Formula	Space group	System	Method	Remark	Result
B2 CdSc	Pm-3m	-	DFT (r2SCAN)	-	CIELAB lightness 75; a* -1; CIELAB b* 5; metric chroma C*ab 5
Ba2CaWO6 (barium calcium tungstate)	I4/m	(001) slab, terminated by half a plane of Ba, with O beneath, from the bulk band edges	DFT (r2SCAN)	-	CBM depth below vacuum 0.9 eV
CaCuGeO4·H2O	P21/c	at 600 K	DFT (r2SCAN)	-	frequency at which the normalised accumulated lattice thermal conductivity reaches 50% 63 cm-1; frequency at which the normalised accumulated lattice thermal conductivity reaches 90% 158 cm-1
O7ReSm3	Amm2	-	hybrid DFT (HSE06)	4f levels left out	theoretical minimum vertical gap between the valence and conduction bands 1.79 eV
FMn6O11	C2	-	r2SCAN+U	-	elastic modulus c46 37.6 GPa
Pm-3m NiAl(111) on P21/m Zn3Mo2O9(001)	-	-	r2SCAN+rVV10	-	shortest interatomic distance across the interface 1.79 Å; interfacial dipole -0.02 eV
AlBaN7O2Si5	P1	-	DFT (r2SCAN)	-	centroid of the Ba-projected phonon DOS 70 cm-1; centroid of the Al-projected phonon DOS 462 cm-1; centroid of the Si-projected phonon DOS 551 cm-1; centroid of the O-projected phonon DOS 504 cm-1; centroid of the N-projected phonon DOS 654 cm-1
Cu2MgSSe3Si	Cm	(010) slab, 4.0 Å film	hybrid DFT (HSE06)	-	CBM depth below vacuum 2.9 eV
AlFe6In4MnO18	Pnnm	-	r2SCAN+U+rVV10	-	B0 193 GPa
MgTe2Zn	Pm	-	optPBE-vdW	-	effective mass of electrons 0.14 m0
HgI3	C2	-	r2SCAN+rVV10 shifted to the HSE06 gap	-	refractive index (589 nm, 6° from c) 2.36; refractive index along the b axis at 589 nm 2.52; 589 nm index of refraction with vibration direction approximately normal to (100) 3.68
amorphous germanium-silicon-selenium (17 at.% Ge, 30 at.% Si and 53 at.% Se)	-	-	DFT (r2SCAN)	a learned potential made the glass	dielectric constant κ (static) 10.400
As3La3N2Zn3	Pmmn	-	hybrid DFT (HSE06)	-	theoretical energy gap 0.6 eV
Cs2Na2NpS4	C2/m	-	r2SCAN+rVV10	-	magnitude of the Np spin magnetic moment with spin-orbit coupling 2.80 μ_B
Pt3S4Se4Ta2	Pbam	-	r2SCAN+rVV10	-	net magnetization 0.0 μB/atom
AlMnSi	P4/nmm	temperature: 300, grain: 20	DFT (r2SCAN)	-	maximum directional lattice thermal conductivity at room temperature from the Boltzmann transport equation with r2SCAN 42.39 W/(m·K); average lattice thermal conductivity κL at room temperature without isotope scattering (Boltzmann transport equation, r2SCAN) 37.87 W/(m·K); Γ_4ph/Γ_total of heat-carrying phonons at room temperature (r2SCAN, BTE) 6.0 %; phonon mean free path at which the normalized cumulative κL reaches 0.5 (BTE with r2SCAN, T = 300 K) 33.2 nm; κ_lat along the a axis at room temperature from the phonon Boltzmann equation in r2SCAN 42.39 W/(m·K); κ_lat,b (300 K, BTE, r2SCAN) 42.39 W/(m·K)